First-principles data

[r2SCAN+rVV10] C4H12N2O10Se2V2 in P21/c: N 2p orbital occupancy per atom = 3.6, occupied N 2p band centre relative to the VBM = -6.91 eV, H 1s orbital occupancy per atom = 0.6, occupied H 1s band centre relative to the VBM = -5.61 eV, V 3d orbital occupancy per atom = 2.9, occupied V 3d band centre relative to the VBM = -2.85 eV
[r²SCAN] La2ScIr3Ge4 in P-4m2: La 5d orbital occupancy per atom = 2.1, centroid of the occupied La 5d PDOS (EF = 0) = -2.62 eV, La 4f orbital occupancy per atom = 0.2, centroid of the occupied La 4f PDOS (EF = 0) = -1.71 eV, Sc 3d orbital occupancy per atom = 1.8, centroid of the occupied Sc 3d PDOS (EF = 0) = -1.91 eV
[r2SCAN+rVV10] KNa₂TlCl₆ (potassium sodium thallium chloride) in No. 146: K 3p orbital occupancy per atom = 6.0, occupied K 3p band centre relative to the VBM = -10.85 eV, Tl 6s orbital occupancy per atom = 1.0, occupied Tl 6s band centre relative to the VBM = -5.16 eV, Tl 6p orbital occupancy per atom = 1.3, Cl 3p orbital occupancy per atom = 5.6
[r2SCAN+rVV10] AgSn₂Se₄ (silver tin selenide) in No. 227: Ag 4d orbital occupancy per atom = 9.8, centroid of the occupied Ag 4d PDOS (EF = 0) = -4.38 eV, Sn 5s orbital occupancy per atom = 1.5, centroid of the occupied Sn 5s PDOS (EF = 0) = -7.73 eV, Sn 5p orbital occupancy per atom = 2.0, Se 4p orbital occupancy per atom = 4.5